r²SCAN+U predicts that monoclinic Mn₅SnO₈ (C2, no. 5) has a bulk over shear modulus of 2.97, a longitudinal sound speed of 6.32 km/s, a transverse sound speed of 3.05 km/s, a mean sound speed of 3.43 km/s, a Debye temperature of 447 K and a minimum lattice thermal conductivity of 1.3 W/(m K).